Formula & Space group & Theory & Result \\
\hline
GeAs4S7 & No. 164 & rev-vdW-DF2 & volume of the unit cell (12 atoms) 242.3 Å³ \\
CuNi4Tb & No. 65 & PBEsol & unit cell volume 158.9 Å³; number of atoms in the cell 12 \\
ThWSi2 & Pnma & LDA & volume of the conventional unit cell 293.6 Å³; number of atoms in the cell 16; volume per atom 18.35 Å³ \\
Ti4W5 & P-3m1 & PBEsol & cell volume 140.4 Å³; number of atoms in the cell 9 \\
Sb & No. 225 & PBE & unit cell volume (4 atoms) 110.1 Å³ \\
In4N3P & No. 121 & PBEsol & conventional cell volume (Z = 2) 282.0 Å³; volume per atom 17.63 Å³ \\
Mg2CdZn3Te6 & P3m1 & PET-OMat-S (machine-learned potential) & cell volume 387.3 Å³; number of atoms in the cell 12 \\
Al2ScYN4 & No. 12 & MACE-MPA-0 (machine-learned potential) & unit cell volume (Z = 2) 172.3 Å³; volume per atom 10.77 Å³ \\
BaNb2O11As2 & No. 166 & r2SCAN & volume of the unit cell (hexagonal axes, 48 atoms) 746.9 Å³ \\
AuIn4Sb5 & No. 44 & HSE06 & conventional cell volume 676.4 Å³; number of atoms in the cell 20 \\
Ni2PtCoSi4 & No. 6 & r2SCAN & volume of the conventional unit cell (8 atoms) 100.8 Å³ \\
B2 PtAl & Pm-3m & PET-MAD-S 1.6 (machine-learned potential) & cell volume (2 atoms) 29.05 Å³ \\
TlF & No. 216 & PBE & cell volume V (Z = 4) 233.7 Å³ \\
tetragonal V5Si3 & - & r2SCAN & unit cell volume (32 atoms) 410.6 Å³ \\
SnPt3Te8 & C2/m & PBEsol & unit-cell volume (Z = 2) 611.2 Å³ \\
KClF & No. 139 & SevenNet-l3i5 (machine-learned potential) & cell volume 280.9 Å³; number of atoms in the cell 12 \\